First-principles data

Q: What does DFT-r2SCAN give for Hf4Ir3Mn [I4/mmm]?
A: The imaginary dielectric function ε2 (interband only) at 3 eV is 15 and the imaginary dielectric function ε2 (interband only) at 5 eV is 12.

Q: What does DFT-r2SCAN give for Pd4Cu3Sb2 [C2/m]?
A: The imaginary dielectric function ε2 (interband only) at 3 eV is 9.5 and the imaginary dielectric function ε2 (interband only) at 5 eV is 6.8.

Task: estimate the DFT-r2SCAN result for CuHfInNi [F-43m].
Answer: imaginary dielectric function ε2 (interband only) at 0.5 eV 6.8, imaginary dielectric function ε2 (interband only) at 0.75 eV 31, imaginary dielectric function ε2 (interband only) at 1 eV 39, imaginary dielectric function ε2 (interband only) at 1.25 eV 30, imaginary dielectric function ε2 (interband only) at 1.5 eV 24 and imaginary dielectric function ε2 (interband only) at 2 eV 13

Task: estimate the DFT-r2SCAN result for Cu3Pt2Zn4 [C2/m].
Answer: imaginary dielectric function ε2 (interband only) at 3 eV 7.2 and imaginary dielectric function ε2 (interband only) at 5 eV 6.8

Task: estimate the DFT-r2SCAN result for Pd4InAl3 [R3].
Answer: imaginary dielectric function ε2 (interband only) at 0.5 eV 20, imaginary dielectric function ε2 (interband only) at 0.75 eV 57, imaginary dielectric function ε2 (interband only) at 1 eV 34, imaginary dielectric function ε2 (interband only) at 1.25 eV 28, imaginary dielectric function ε2 (interband only) at 1.5 eV 26 and imaginary dielectric function ε2 (interband only) at 2 eV 16

Q: What does DFT-r2SCAN give for Co3Ga16La4 [P4/mmm]?
A: The imaginary dielectric function ε2 (interband only) at 0.5 eV is 32, the imaginary dielectric function ε2 (interband only) at 0.75 eV is 33, the imaginary dielectric function ε2 (interband only) at 1 eV is 45, the imaginary dielectric function ε2 (interband only) at 1.25 eV is 42, the imaginary dielectric function ε2 (interband only) at 1.5 eV is 40 and the imaginary dielectric function ε2 (interband only) at 2 eV is 33.

Task: estimate the DFT-r2SCAN result for Ga6IrSr [P4/mmm].
Answer: imaginary dielectric function ε2 (interband only) at 3 eV 13 and imaginary dielectric function ε2 (interband only) at 5 eV 7.1

Q: What does DFT-r2SCAN give for MgPtSm [P-62m]?
A: The imaginary dielectric function ε2 (interband only) at 0.5 eV is 72, the imaginary dielectric function ε2 (interband only) at 0.75 eV is 51, the imaginary dielectric function ε2 (interband only) at 1 eV is 42, the imaginary dielectric function ε2 (interband only) at 1.25 eV is 26, the imaginary dielectric function ε2 (interband only) at 1.5 eV is 16 and the imaginary dielectric function ε2 (interband only) at 2 eV is 20.

Task: estimate the r²SCAN+rVV10 result for AuSb4Y2 [P-4m2].
Answer: imaginary dielectric function ε2 (interband only) at 0.5 eV 37, imaginary dielectric function ε2 (interband only) at 0.75 eV 25, imaginary dielectric function ε2 (interband only) at 1 eV 26, imaginary dielectric function ε2 (interband only) at 1.25 eV 22, imaginary dielectric function ε2 (interband only) at 1.5 eV 12 and imaginary dielectric function ε2 (interband only) at 2 eV 12

Task: estimate the DFT-r2SCAN result for Mo3Nb3Ta2 [Immm].
Answer: imaginary dielectric function ε2 (interband only) at 0.5 eV 112, imaginary dielectric function ε2 (interband only) at 0.75 eV 49, imaginary dielectric function ε2 (interband only) at 1 eV 29, imaginary dielectric function ε2 (interband only) at 1.25 eV 26, imaginary dielectric function ε2 (interband only) at 1.5 eV 28 and imaginary dielectric function ε2 (interband only) at 2 eV 25

Task: estimate the r²SCAN+rVV10 result for BaGaPdSr [R3m].
Answer: imaginary dielectric function ε2 (interband only) at 0.5 eV 46, imaginary dielectric function ε2 (interband only) at 0.75 eV 31, imaginary dielectric function ε2 (interband only) at 1 eV 29, imaginary dielectric function ε2 (interband only) at 1.25 eV 24, imaginary dielectric function ε2 (interband only) at 1.5 eV 17 and imaginary dielectric function ε2 (interband only) at 2 eV 8.2

Q: What does DFT-r2SCAN give for Ir3MgV2 [P4/mmm]?
A: The imaginary dielectric function ε2 (interband only) at 0.5 eV is 66, the imaginary dielectric function ε2 (interband only) at 0.75 eV is 48, the imaginary dielectric function ε2 (interband only) at 1 eV is 36, the imaginary dielectric function ε2 (interband only) at 1.25 eV is 36, the imaginary dielectric function ε2 (interband only) at 1.5 eV is 36 and the imaginary dielectric function ε2 (interband only) at 2 eV is 29.

Q: What does DFT-r2SCAN give for Au4CaLa3 [I4/mmm]?
A: The imaginary dielectric function ε2 (interband only) at 3 eV is 3.9 and the imaginary dielectric function ε2 (interband only) at 5 eV is 8.3.

Task: estimate the DFT-r2SCAN result for LaAu2Ge2 [P4/nmm].
Answer: imaginary dielectric function ε2 (interband only) at 3 eV 13 and imaginary dielectric function ε2 (interband only) at 5 eV 6.9

Q: What does DFT-r2SCAN give for Pr3Zn11 [Immm]?
A: The imaginary dielectric function ε2 (interband only) at 0.5 eV is 79, the imaginary dielectric function ε2 (interband only) at 0.75 eV is 51, the imaginary dielectric function ε2 (interband only) at 1 eV is 44, the imaginary dielectric function ε2 (interband only) at 1.25 eV is 35, the imaginary dielectric function ε2 (interband only) at 1.5 eV is 31 and the imaginary dielectric function ε2 (interband only) at 2 eV is 22.

Task: estimate the DFT-r2SCAN result for Cu8Ge2Zn [Immm].
Answer: imaginary dielectric function ε2 (interband only) at 3 eV 9.9 and imaginary dielectric function ε2 (interband only) at 5 eV 7.2

Task: estimate the DFT-r2SCAN result for BaNi2As2 [C2/c].
Answer: imaginary dielectric function ε2 (interband only) at 3 eV 6.7 and imaginary dielectric function ε2 (interband only) at 5 eV 6.5

Task: estimate the DFT-r2SCAN result for AuMg2Sc [Cmcm].
Answer: imaginary dielectric function ε2 (interband only) at 3 eV 8.3 and imaginary dielectric function ε2 (interband only) at 5 eV 5.4

Q: What does DFT-r2SCAN give for Al4GaW [P6322]?
A: The imaginary dielectric function ε2 (interband only) at 0.5 eV is 15, the imaginary dielectric function ε2 (interband only) at 0.75 eV is 17, the imaginary dielectric function ε2 (interband only) at 1 eV is 24, the imaginary dielectric function ε2 (interband only) at 1.25 eV is 21, the imaginary dielectric function ε2 (interband only) at 1.5 eV is 31 and the imaginary dielectric function ε2 (interband only) at 2 eV is 29.

Task: estimate the DFT-r2SCAN result for Ba2GeSi [Amm2].
Answer: imaginary dielectric function ε2 (interband only) at 0.5 eV 11, imaginary dielectric function ε2 (interband only) at 0.75 eV 11, imaginary dielectric function ε2 (interband only) at 1 eV 8.1, imaginary dielectric function ε2 (interband only) at 1.25 eV 7.5, imaginary dielectric function ε2 (interband only) at 1.5 eV 6.9 and imaginary dielectric function ε2 (interband only) at 2 eV 9.9

Task: estimate the DFT-r2SCAN result for Ir2Mg3Si [Fd-3m].
Answer: imaginary dielectric function ε2 (interband only) at 3 eV 23 and imaginary dielectric function ε2 (interband only) at 5 eV 7.0

Task: estimate the DFT-r2SCAN result for MoRhV2 [P4/mmm].
Answer: imaginary dielectric function ε2 (interband only) at 0.5 eV 76, imaginary dielectric function ε2 (interband only) at 0.75 eV 83, imaginary dielectric function ε2 (interband only) at 1 eV 51, imaginary dielectric function ε2 (interband only) at 1.25 eV 43, imaginary dielectric function ε2 (interband only) at 1.5 eV 57 and imaginary dielectric function ε2 (interband only) at 2 eV 35

Q: What does DFT-r2SCAN give for B6Ni12Sc [R-3m]?
A: The imaginary dielectric function ε2 (interband only) at 0.5 eV is 88, the imaginary dielectric function ε2 (interband only) at 0.75 eV is 59, the imaginary dielectric function ε2 (interband only) at 1 eV is 38, the imaginary dielectric function ε2 (interband only) at 1.25 eV is 30, the imaginary dielectric function ε2 (interband only) at 1.5 eV is 23 and the imaginary dielectric function ε2 (interband only) at 2 eV is 16.

Task: estimate the DFT-r2SCAN result for BaF12In4 [Im-3m].
Answer: imaginary dielectric function ε2 (interband only) at 0.5 eV 9.5, imaginary dielectric function ε2 (interband only) at 0.75 eV 2.1, imaginary dielectric function ε2 (interband only) at 1 eV 0.72, imaginary dielectric function ε2 (interband only) at 1.25 eV 0.34, imaginary dielectric function ε2 (interband only) at 1.5 eV 0.18 and imaginary dielectric function ε2 (interband only) at 2 eV 0.07

Task: estimate the DFT-r2SCAN result for NaP2S6Yb [P-1].
Answer: imaginary dielectric function ε2 (interband only) at 3 eV 0.03 and imaginary dielectric function ε2 (interband only) at 5 eV 7.1

Q: What does DFT-r2SCAN give for Ge3Li2Sr2 [Cmcm]?
A: The imaginary dielectric function ε2 (interband only) at 0.5 eV is 34, the imaginary dielectric function ε2 (interband only) at 0.75 eV is 18, the imaginary dielectric function ε2 (interband only) at 1 eV is 8.3, the imaginary dielectric function ε2 (interband only) at 1.25 eV is 6.3, the imaginary dielectric function ε2 (interband only) at 1.5 eV is 5.9 and the imaginary dielectric function ε2 (interband only) at 2 eV is 6.9.

Q: What does r²SCAN+rVV10 give for La6OP3S2 [C2/m]?
A: The imaginary dielectric function ε2 (interband only) at 3 eV is 5.7 and the imaginary dielectric function ε2 (interband only) at 5 eV is 7.1.

Task: estimate the DFT-r2SCAN result for As2Si2Zr5 [Cmce].
Answer: imaginary dielectric function ε2 (interband only) at 0.5 eV 67, imaginary dielectric function ε2 (interband only) at 0.75 eV 48, imaginary dielectric function ε2 (interband only) at 1 eV 37, imaginary dielectric function ε2 (interband only) at 1.25 eV 29, imaginary dielectric function ε2 (interband only) at 1.5 eV 21 and imaginary dielectric function ε2 (interband only) at 2 eV 14

Task: estimate the DFT-r2SCAN result for Ag3F [Pmm2].
Answer: imaginary dielectric function ε2 (interband only) at 0.5 eV 0.00, imaginary dielectric function ε2 (interband only) at 0.75 eV 0.02, imaginary dielectric function ε2 (interband only) at 1 eV 0.56, imaginary dielectric function ε2 (interband only) at 1.25 eV 1.2, imaginary dielectric function ε2 (interband only) at 1.5 eV 1.2 and imaginary dielectric function ε2 (interband only) at 2 eV 5.4

Task: estimate the DFT-r2SCAN result for Sc4RhGa3 [P4/mmm].
Answer: imaginary dielectric function ε2 (interband only) at 0.5 eV 18, imaginary dielectric function ε2 (interband only) at 0.75 eV 21, imaginary dielectric function ε2 (interband only) at 1 eV 31, imaginary dielectric function ε2 (interband only) at 1.25 eV 41, imaginary dielectric function ε2 (interband only) at 1.5 eV 35 and imaginary dielectric function ε2 (interband only) at 2 eV 22

Q: What does DFT-r2SCAN give for GaRh4Sn2Y [R-3m]?
A: The imaginary dielectric function ε2 (interband only) at 3 eV is 12 and the imaginary dielectric function ε2 (interband only) at 5 eV is 7.9.

Q: What does DFT-r2SCAN give for Ag8Al4Zn [C2/m]?
A: The imaginary dielectric function ε2 (interband only) at 0.5 eV is 72, the imaginary dielectric function ε2 (interband only) at 0.75 eV is 37, the imaginary dielectric function ε2 (interband only) at 1 eV is 24, the imaginary dielectric function ε2 (interband only) at 1.25 eV is 22, the imaginary dielectric function ε2 (interband only) at 1.5 eV is 19 and the imaginary dielectric function ε2 (interband only) at 2 eV is 17.